Q: What does LDA give for B1 hafnium(III) nitride?
A: The unit-cell volume is 89.15 Å³, the number of formula units Z is 4 and the volume per atom is 11.14 Å³.

Task: estimate the r²SCAN result for CoSb6Te2 (P-62m).
Answer: volume of the conventional unit cell (9 atoms) 243.9 Å³

Task: estimate the PBEsol result for TaMo4VC3 (P3m1).
Answer: volume of the conventional unit cell 109.9 Å³ and number of atoms in the cell 9

Task: estimate the PBE result for titanium orthosilicate (TiSiO4) (P63mc).
Answer: conventional cell volume (Z = 2) 251.3 Å³ and volume per atom 20.94 Å³

Q: What does EAM (force field) give for CoFe (P21/m)?
A: The volume of the conventional unit cell is 45.44 Å³, the number of atoms in the cell is 4 and the volume per atom is 11.36 Å³.

Q: What does vdW-DF-C09 give for rutile titanium(IV) oxide?
A: The cell volume V (Z = 2) is 62.28 Å³.

Task: estimate the PBEsol result for Ni2GaS4 (Fd-3m).
Answer: cell volume 899.3 Å³, number of atoms in the cell 56 and volume per atom 16.06 Å³

Q: What does r²SCAN+U give for KV3O5 (P21)?
A: The unit cell volume (Z = 2) is 213.7 Å³ and the volume per atom is 11.87 Å³.

Task: estimate the PET-MAD-S 1.6 (machine-learned potential) result for Zn3S2Se (P3m1).
Answer: cell volume V (12 atoms) 247.4 Å³

Task: estimate the AM05 result for Ca3Mg3In2Ga (P-62m).
Answer: cell volume 232.5 Å³ and number of atoms in the cell 9

Q: What does rMS-RPBEl give for NiAgCu2In2 (P3m1)?
A: The cell volume (6 atoms) is 92.42 Å³ and the volume per atom is 15.40 Å³.

Task: estimate the r²SCAN result for Sc2GeTiO7 (Cm).
Answer: unit cell volume (22 atoms) 283.0 Å³

Task: estimate the r²SCAN result for strontium diazide (Sr(N3)2) (Fddd).
Answer: unit cell volume 835.0 Å³ and number of formula units Z 8

Task: estimate the PET-OMAD-S (machine-learned potential) result for Cd3Bi2 (Pn-3m).
Answer: conventional cell volume 326.1 Å³ and number of atoms in the cell 10

Q: What does HSE06 give for cubic boron monoarsenide (F-43m)?
A: The conventional cell volume is 108.6 Å³ and the number of formula units Z is 4.

Task: estimate the r²SCAN+rVV10 result for irarsite (IrAsS) (P213).
Answer: unit cell volume (12 atoms) 194.5 Å³ and volume per atom 16.21 Å³

Task: estimate the PET-OMat-S (machine-learned potential) result for NiPt4 (C2/m).
Answer: unit cell volume (Z = 2) 147.8 Å³ and volume per atom 14.79 Å³

Q: What does r²SCAN give for BaPbAlTaO6 (F-43m)?
A: The cell volume V is 495.2 Å³ and the number of formula units Z is 4.

Task: estimate the AM05 result for Rb2Mg2PSb (P4mm).
Answer: conventional cell volume 183.0 Å³ and number of formula units Z 1

Task: estimate the HSE06+D3 result for Bi5SbS4Te5 (P3m1).
Answer: volume of the conventional unit cell (Z = 1) 456.8 Å³

Q: What does PW91 give for In3GaPAs3 (R3m)?
A: The conventional cell volume (hexagonal axes) is 666.2 Å³ and the number of formula units Z is 3.

Q: What does PBE+U give for Gd2AuP2As (Pnma)?
A: The cell volume (Z = 4) is 520.3 Å³.

Task: estimate the r²SCAN result for Ti6BSi2 (P-62m).
Answer: unit-cell volume (9 atoms) 131.2 Å³

Task: estimate the r²SCAN result for MgGeN2 (R3m).
Answer: cell volume V (hexagonal axes) 143.1 Å³, number of atoms in the cell 12 and volume per atom 11.92 Å³